Simulation summary

formula; space group; functional; net moment per formula unit [μB]
BFe; Cmcm, No. 63; MS-B86bl; 1.38